Q: What does HSE06 + SOC give for electrons in LaLuO3 in R-3, rhombohedral?
A: The maximum PF/τ at 300 K is 6.8 ×10¹⁰ W/(m K² s), the maximum PF/τ at 600 K is 15 ×10¹⁰ W/(m K² s) and the maximum PF/τ at 900 K is 22 ×10¹⁰ W/(m K² s).